Computed values

Te [Cmmm] by LDA => unit cell volume 60.77 Å³, number of atoms in the cell 2
Nb₉AsO₂₅ [P4/n, No. 85] by PET-MAD-S 1.6 (machine-learned potential) => unit cell volume 946.5 Å³, number of formula units Z 2
Sc₂TaNbPd₁₂ [I4/mmm, No. 139] by r2SCAN => volume of the unit cell (32 atoms) 495.6 Å³, volume per atom 15.49 Å³
TiNiGeSi [Pmn21] by PBEsol => cell volume V (8 atoms) 107.6 Å³
La₆Al₂CO [Fm-3m, No. 225] by r2SCAN => cell volume V 1080 Å³, number of atoms in the cell 40
InTe₂ [P-3m1, No. 164] by PBE => unit-cell volume (3 atoms) 92.42 Å³
AuRh₇ [Fm-3m, No. 225] by PBEsol => unit-cell volume (32 atoms) 445.5 Å³
Zn₃GaN₃ [R3m, No. 160] by r2SCAN => volume of the unit cell (hexagonal axes) 243.4 Å³, number of atoms in the cell 21
Rb₂NaAgTe₂ [Pccm, No. 49] by PBE => cell volume (12 atoms) 430.6 Å³
Na4Al3BS8 [P-4] by r2SCAN+rVV10 => unit-cell volume 333.0 Å³, number of formula units Z 1
PbSi4C5 [R3m] by PBE => unit cell volume (hexagonal axes, Z = 3) 358.7 Å³
RuRh₂CoAl₄ [P4mm, No. 99] by r2SCAN => volume of the conventional unit cell 102.3 Å³, number of formula units Z 1